Crystal, Symmetry, Functional, Highest longitudinal-optic (LO) polar mode frequency [1/cm]
UO2Br, Cmcm, r2SCAN+rVV10 and HSE06, 805
calcium yttrium titanium oxide (CaY3Ti4O12), P1, r2SCAN+U and HSE06, 722
lithium magnesium osmium hydride (LiMg4Os2H13), P6_3/mmc, r2SCAN, 2099
C2H6N4O4PRb, Fdd2, r2SCAN and r2SCAN+rVV10, 3564